Simulation summary

Within vdW-DF2, Cr₂Ni₃Zn in P4/mmm (remark: doubtful) is found to have a max. atomic spin moment ms of 0.272 μB.
Within DFT (r2SCAN), a (0 1 0)-oriented CoPt₂Ni₂ surface in Imm2 (5.4 Å film) is found to have an electron work function of 5.07 eV.
Within DFT (LDA), tetragonal yttrium dicarbide is found to have a frequency of the lowest Γ-point optical mode (negative values denote imaginary frequencies) of 355.0 cm⁻¹.
NaCl-type scandium monoarsenide was studied in PBEsol, quasi-harmonic to first order, where its αL (directional mean, 300 K, PBEsol) equals 10.4 ppm/K, its average αL (PBEsol, 300–1000 K) equals 11.0 ppm/K and its PBEsol Grüneisen parameter γ at 300 K equals 1.46.